Computed values

According to r2SCAN, barium manganite (P63mc) has a cell volume (10 atoms) of 135.8 Å³.